First-principles data

crystal; symmetry; system; theory; remark; result
hexagonal ordered NbSe0.75S0.25; P-6m2; at 15 GPa; revTPSS; -; calculated band gap 0.0 eV
monoclinic Mg5Pt3; C2/m; -; r2SCAN meta-GGA; -; "CIE L* 80; CIELAB a* 5; colour coordinate b* 3; metric chroma C*ab 6"
tetragonal BaIr2Si2; I4/mmm; -; r2SCAN meta-GGA; -; "absorption cross section per unit volume of a small sphere in water from 400 to 700 nm 18 μm²/μm³; absorption cross section per unit volume of a small sphere in water from 700 to 1350 nm 5.8 μm²/μm³"
monoclinic C7H5ClO3; P21/c; -; r2SCAN+rVV10; -; "per-atom electron population of the occupied C(2p) states 2.6; normalized first moment of the occupied C 2p projected density of states about the VBM -5.32 eV; per-atom electron population of the occupied H(1s) states 0.6; normalized first moment of the occupied H 1s projected density of states about the VBM -6.76 eV; per-atom electron population of the occupied O(2p) states 4.7; normalized first moment of the occupied O 2p projected density of states about the VBM -4.98 eV"
cubic Ca2AlGeO6; Fm-3m; -; G0W0 from r2SCAN; -; "G0W0 band narrowing at the Fermi level (r2SCAN starting point) 10 %; G0W0 occupied bandwidth (r2SCAN starting point) 7.54 eV; Fermi-level renormalisation factor Z from single-shot GW on r²SCAN 0.50"
monoclinic C6H10CdCl4N2; P21/c; -; r2SCAN+rVV10; -; "√⟨u_a²⟩ of Cd at 298 K 0.138 Å; root mean square displacement (RMSD) of Cd along the crystallographic b axis at 298 K 0.137 Å; r.m.s. amplitude of thermal vibration of Cd along the c-axis at T = 298 K 0.135 Å; √⟨u_a²⟩ of C at 298 K 0.143 Å; root mean square displacement (RMSD) of C along the crystallographic b axis at 298 K 0.171 Å; r.m.s. amplitude of thermal vibration of C along the c-axis at T = 298 K 0.167 Å"
orthorhombic V12Rh3Ga; Pmmm; -; r2SCAN meta-GGA; -; compression modulus 221 GPa
monoclinic Ga3AsSe3; Cm; -; r2SCAN+rVV10; without LO-TO splitting; top zone-centre optical mode 295 1/cm
tetragonal Cu5ZnP; P4/mmm; -; r2SCAN meta-GGA; -; "unscreened intraband plasma energy 6.66 eV; smallest principal Drude plasma energy ħω_p 6.59 eV; lowest plasmon frequency 15.34 eV; −ε′/ε″ (633 nm) 0.94; fraction of incident sunlight absorbed by an opaque specimen 32 %; visible transmittance T_vis at a film thickness of 10 nm 40 %"
rhombohedral TaSe2; R-3m; +3% biaxial strain in the (0001) plane; DFT-LDA; -; "mean density of states in a window of roughly ±0.2 eV centred on EF 0.652 states/eV per atom; mean Fermi velocity ⟨vF⟩ 4.241 10⁵ m/s"
rhombohedral Rb3Au3Sb2; R-3m; (0001) slab, terminated by half a layer of Rb over Sb; r2SCAN+rVV10; -; mean of the two principal surface stresses (tension positive) -0.2 N/m
tetragonal Zn2SnP2Te; I-4m2; -; DD-r2SCANH with spin-orbit coupling; -; calculated band gap 1.1 eV
KLiHgTe2; I-4m2; -; HSE06 hybrid DFT; -; formation energy per atom -0.9 eV per atom
PbP2O6; C2/m; -; HSE06 hybrid DFT; -; calculated band gap 5.6 eV
trigonal NaCuNpBr6; P-31c; -; r2SCAN+U+rVV10; -; normalized first moment of the occupied Br 4p projected density of states about the VBM -2.55 eV
triclinic Cu2Co(AsO4)2; P-1; -; r2SCAN+U; -; formation energy per atom -1.2 eV per atom
monoclinic Rb2Mg3H8; C2/m; (31-1) slab; r2SCAN meta-GGA; -; surface ionization energy 5.0 eV
CaBi2O6; P-31m; at 300 K; r2SCAN meta-GGA; -; "a-axis lattice thermal conductivity of a single 100 nm grain 5.4 W/(m·K); κL along b in a single 100 nm grain 5.4 W/(m·K); lattice thermal conductivity along the c axis within a single 100 nm grain 2.7 W/(m·K)"
monoclinic HfO2; P21/c; Al on Hf's site next to a vacancy of O; HSE06 hybrid DFT; -; "Eb (positive means attraction) for EF at midgap 1.26 eV; Eb (positive means attraction) for EF at the CBM -0.26 eV; Eb (positive means attraction) for neutral pair from neutral constituents 3.79 eV"
tetragonal CaAg2O4; I41/a; vacant Ag site, in equilibrium with the phases into which the crystal would decompose; r2SCAN with HSE06 band edges; -; "formation energy at the VBM for charge state +3 0.22 eV; formation energy at the VBM for charge state +2 0.64 eV; formation energy at the VBM for charge state +1 1.82 eV; formation energy at the VBM for charge state 0 3.58 eV; formation energy at the VBM for charge state -1 5.56 eV; formation energy at the VBM for charge state -2 8.48 eV"
Ba2SmReO6; Fm-3m; (111) surface, ending in half a plane of Sm over Ba; r2SCAN meta-GGA; -; mean of the two principal surface stresses (tension positive) 1.3 N/m
orthorhombic Sc3AlO; Cmcm; -; r2SCAN meta-GGA; -; "plasma frequency along the a axis 4.9 eV; Drude plasma frequency along b 1.6 eV; ħω_p,c 2.5 eV"
cubic Zr3Ni3Sb4; I-43d; -; r2SCAN meta-GGA; -; "shear modulus 69.0 GPa; modulus of elasticity in tension 176 GPa; Poisson's ratio 0.27; density 8.28 g/cc; incompressibility K 128 GPa; universal anisotropy factor AU 0.03"
hexagonal Ca2Co12P7; P-6; -; r2SCAN meta-GGA; -; "ε″ (interband, 3 eV) 13; ε″ (interband, 5 eV) 7.4"